DFT results

| formula | method | plasma frequency [eV] | rms Fermi velocity [×10⁵ m/s] | resistivity times mean free path [×10⁻¹⁶ Ω m²] |
|---|---|---|---|---|
| Pu2C3-type Gd$_{2}$C$_{3}$ | DFT (r2SCAN) | 1.26 | 2.77 | 91.3 |